Simulation summary

Compound; Symmetry; Case; Functional; Gadolinium isomer shift δIS (rel. to source in SmPd3 matrix) [mm/s]; Electric quadrupole interaction parameter eQV_zz for gadolinium [mm/s]; Electric field gradient Vzz at Gd [×10²¹ V/m²]; (Vxx − Vyy)/Vzz at the Gd site
Gd2Ru2Ir3B4; No. 69; 155Gd nuclear gamma resonance (NGR) spectrum; DFT (r2SCAN); 0.41; -7.67; -17.4; 0.91
Rb2KGdI6; No. 5; 155Gd nuclear gamma resonance (NGR) spectrum; r²SCAN+rVV10; 0.54; -1.09; -2.47; 0.77